First-principles data

Q: What does r²SCAN+U give for tetragonal Rb$_2$MoOF$_5$ [No. 107]?
A: The ⟨V$_{Bader}$⟩(Rb) is 25.8 Å³, the ⟨V$_{Bader}$⟩(Mo) is 9.2 Å³, the ⟨V$_{Bader}$⟩(O) is 17.6 Å³ and the ⟨V$_{Bader}$⟩(F) is 16.6 Å³.

Task: estimate the r²SCAN result for ScAl2Sn [I4/mmm].
Answer: ⟨V$_{Bader}$⟩(Sc) 11.8 Å³, ⟨V$_{Bader}$⟩(Al) 19.3 Å³ and ⟨V$_{Bader}$⟩(Sn) 26.9 Å³

Q: What does r²SCAN+U give for monoclinic Ba$_3$Sn$_2$VO$_9$ [No. 12]?
A: The ⟨V$_{Bader}$⟩(Ba) is 21.0 Å³, the ⟨V$_{Bader}$⟩(Sn) is 9.6 Å³, the ⟨V$_{Bader}$⟩(V) is 7.0 Å³ and the ⟨V$_{Bader}$⟩(O) is 12.6 Å³.

Q: What does r²SCAN+rVV10 give for C15HClF10N2O2 [Cmc21]?
A: The ⟨V$_{Bader}$⟩(C) is 7.6 Å³, the ⟨V$_{Bader}$⟩(H) is 4.9 Å³, the ⟨V$_{Bader}$⟩(O) is 17.7 Å³, the ⟨V$_{Bader}$⟩(N) is 10.6 Å³, the ⟨V$_{Bader}$⟩(Cl) is 27.0 Å³ and the ⟨V$_{Bader}$⟩(F) is 15.4 Å³.